zinc-blende CdSe (space group F-43m), (100) surface / r2SCAN+rVV10 / surface energy σ 0.58 J m⁻²
monoclinic Cu₂In₂La (space group C2/m), (100) facet / PBEsol / surface energy σ 1.06 J m⁻²
monoclinic Hf₁₂O₂₃ (space group Cm), (010) facet / r²SCAN / surface energy σ 1.18 J m⁻²
hexagonal LaRu₃Si₂ (space group P6/mmm), (0001) facet, top layer a half-occupied layer of Ru, then LaSi₂ / r²SCAN / surface energy σ 2.24 J m⁻²
tetragonal AgBr₄Cl₂Cs₂Y (space group I4/mmm), (111) facet / r2SCAN+rVV10 / surface energy σ 0.31 J m⁻²
tetragonal Al₂Se₄Te (space group I4/m), (100) facet, top layer 2 Se, then Al₂Te / r2SCAN+rVV10 / surface energy σ 0.36 J m⁻²
rhombohedral BiNaSe₂ (space group R3̄m), (101̄7) facet / r2SCAN+rVV10 / surface energy σ 0.47 J m⁻²
monoclinic Ag₄CdGe₂S₇ (space group Cc), (100) facet / r²SCAN / surface energy σ 0.37 J m⁻²
Heusler MgPd₂Sb, (331) facet / r²SCAN (remark: perhaps lowered by a distortion) / surface energy σ 0.87 J m⁻²
orthorhombic Fe₅Ir (space group Cmmm), (100) facet, t_film = 6.1 Å / HISS (remark: doubtful: it includes the strain energy of another functional's geometry) / surface energy σ 2.05 J m⁻²
PdNi4S8 (space group F-43m), (001) surface, 4.7 Å film / WC (remark: doubtful: it includes the strain energy of another functional's geometry) / surface energy σ 0.43 J m⁻²
hexagonal CNNb₂ (space group P6̄m2), (112̄0) facet, t_film = 4.5 Å / HSE06 (remark: doubtful: it includes the strain energy of another functional's geometry) / surface energy σ 3.07 J m⁻²
tetragonal LuRu₄Sn₂V (space group P4/mmm), (211) facet / r²SCAN / surface energy σ 2.18 J m⁻²
hexagonal Al₆CoGe₂ (space group P6̄2m), (101̄0) facet, t_film = 5.7 Å / PET-OMat-S (machine-learned potential) / surface energy σ 0.66 J m⁻²
PdAl3 (space group Pnma), (100) surface, 16.8 Å film / PBEsol / surface energy σ 1.61 J m⁻²
Nb4FeSi (space group P4/mcc), (100) surface, ending in half a plane of Si over Nb / r²SCAN / surface energy σ 2.65 J m⁻²
AgCd2AlS4 (space group Cm), (001) surface / r²SCAN / surface energy σ 0.36 J m⁻²
orthorhombic LaN₂OTa (space group Fmmm), (101) facet / r²SCAN / surface energy σ 1.45 J m⁻²
orthorhombic AlGe₅Ni₃Zn (space group Immm), (100) facet, spin polarisation off / r²SCAN / surface energy σ 0.96 J m⁻²
Ba2Cd(HPO4)2(H2PO4)2 (space group P21/c), (011) surface, ending in BaHO2 over HO / r²SCAN / surface energy σ 0.43 J m⁻²
CsGa(NH2)F3 (space group P212121), (211) surface / r²SCAN / surface energy σ 0.16 J m⁻²
KScO2 (space group R-3m), (10-14) surface, ending in O over KSc / r²SCAN / surface energy σ 0.62 J m⁻²
orthorhombic NiScSi (space group Pnma), (001) facet, top layer Sc, then Si / r²SCAN / surface energy σ 2.20 J m⁻²
tetragonal S₂Si (space group P4₂/nmc), (001) facet / PBEsol / surface energy σ 0.02 J m⁻²
hexagonal GeOsSc (space group P6̄2m), (101̄1) facet / PBEsol / surface energy σ 2.14 J m⁻²
monoclinic Cs₁₂Hg₁₂InSb₁₁Se₃₆ (space group Cm), (111̄) facet / r²SCAN / surface energy σ 0.14 J m⁻²
Ga5Al7O16 (space group R3m), (11-20) surface / r²SCAN / surface energy σ 1.55 J m⁻²
tetragonal NNi₂Si₂Sr (space group I4/mmm), (100) facet, t_film = 5.7 Å / r²SCAN / surface energy σ 1.55 J m⁻²
tetragonal AlCo₂Mo (space group P4/mmm), (110) facet, t_film = 5.7 Å / MS1 (remark: doubtful: it includes the strain energy of another functional's geometry) / surface energy σ 2.99 J m⁻²
Ag4(SO4)Te (space group P213), (110) surface / r²SCAN / surface energy σ 0.47 J m⁻²
monoclinic Al₃Co₆Fe (space group P2₁/m), (102̄) facet / r²SCAN / surface energy σ 2.31 J m⁻²
rhombohedral Se₃Te₂Zn₅ (space group R3m), (112̄0) facet, t_film = 8.2 Å / SCAN+rVV10 (remark: doubtful: it includes the strain energy of another functional's geometry) / surface energy σ 0.41 J m⁻²